{"formula": "WTa3", "sg": "P4/mmm", "case": "on the lattice of WMo3", "xc": "DFT-PBEsol", "resistivity times mean free path, ρλ (in the basal plane) [10⁻¹⁶ Ω m²]": 4.520, "resistivity times mean free path, ρλ (along c) [10⁻¹⁶ Ω m²]": 4.841}